Simulation summary

ZnAl<sub>2</sub>SiO<sub>6</sub> (Aem2) by r2SCAN → total spin moment per formula unit 0.00 μB
Li<sub>4</sub>Mn<sub>5</sub>Ni<sub>3</sub>O<sub>16</sub> (Cm) by r2SCAN (remark: another spin order may be lower) → total magnetic moment per formula unit 19.01 μB
Cd4ZnO5 (R3m) by HSE06 → net magnetic moment 0.00 μB per formula unit
CoTa<sub>2</sub>O<sub>6</sub> (Pbcn) by r2SCAN+U (remark: the magnetic order is undecided) → magnetic moment 3.00 μB per formula unit
inverse spinel Fe<sub>2</sub>TiO<sub>4</sub> (Imma) by r2SCANh → total spin moment per formula unit 0.00 μB
La3Mg3HfNbO12 (Ia-3) by r2SCAN → magnetic moment 0.00 μB/formula unit
Mn2CrBr2Cl4 (P21/c) by r2SCAN+U+rVV10 → net moment per formula unit 0.00 μB
HgGa4As4S (R3m) by r2SCAN+rVV10 → total magnetic moment per formula unit 0.00 μB
NaPrRuH<sub>6</sub> (F-43m) by SCAN+rVV10 (remark: another spin order may be lower) → magnetic moment 2.00 μB/formula unit
GeTcO<sub>4</sub> (I4<sub>1</sub>md) by r2SCAN → net moment per formula unit 0.00 μB
Co<sub>7</sub>Pt<sub>6</sub> (R-3m) by r2SCAN → total magnetic moment 16.13 μB per formula unit
NaLaCo<sub>2</sub>O<sub>6</sub> (P2<sub>1</sub>) by r2SCAN → net magnetic moment 5.68 μB per formula unit
PaNi (Cmcm) by r2SCAN → total spin moment 0.00 μB/formula unit
LiNi<sub>2</sub>O<sub>4</sub> (Imma) by r2SCAN+U → net moment per formula unit 1.00 μB
Sc<sub>3</sub>Sb<sub>2</sub>S (P-3m1) by r2SCAN → magnetic moment 0.00 μB/formula unit
Ti2TaC3 (P63/mmc) by r2SCAN → total magnetic moment 0.00 μB per formula unit
TcSb (P2<sub>1</sub>3) by r2SCAN → magnetic moment per formula unit 0.00 μB
Ca<sub>3</sub>LaGaSb<sub>4</sub> (P-1) by r2SCAN → magnetic moment per formula unit 0.00 μB
CoCu<sub>4</sub>In<sub>3</sub> (P3m1) by r2SCAN (remark: another spin order may be lower) → total magnetic moment per formula unit 1.93 μB
CrPt4Cu3 (I4/mmm) by BEEF-vdW → magnetic moment per formula unit 2.76 μB
Sc3MoC4 (Immm) by r2SCAN → net moment 0.00 μB/formula unit
EuPo (Fm-3m) by PBEsol+U → total magnetic moment per formula unit 7.0 μB
SrRh<sub>2</sub>Al<sub>3</sub> (Cmcm) by r2SCAN → total magnetic moment per formula unit 0.00 μB
Rh<sub>3</sub>In<sub>2</sub>Sn (P-3m1) by r2SCAN → net moment 0.73 μB/formula unit
Mg3MnFe2Pt6 (Cmmm) by PBEsol (remark: not the ground state; doubtful: it relaxed to a cell whose proportions differ from the given one's by over 8%) → total magnetic moment per formula unit 10.83 μB
MgTi<sub>2</sub>O<sub>4</sub> (I4<sub>1</sub>/a) by r2SCAN+U → magnetic moment 0.00 μB/formula unit
Mn<sub>2</sub>RhTe<sub>6</sub> (P-31m) by r2SCAN+rVV10 → net moment per formula unit 0.00 μB
CsCrSb2S7 (C2) by LDA+U (remark: another spin order may be lower) → total spin moment per formula unit 3.00 μB
CrMnP<sub>2</sub>O<sub>8</sub> (P2<sub>1</sub>/m) by r2SCAN (remark: other calculations of this phase find no net moment) → net magnetic moment 7.01 μB per formula unit
NaV<sub>2</sub>F<sub>6</sub> (C2/m) by PBE+U (remark: the magnetic order is undecided) → total magnetic moment 5.00 μB/formula unit
Ba8PdTe5O24 (R3m) by r2SCAN → net magnetisation 0.00 μB per formula unit
Sc<sub>2</sub>IrAg (Fm-3m) by r2SCAN+rVV10 → total magnetic moment 0.00 μB per formula unit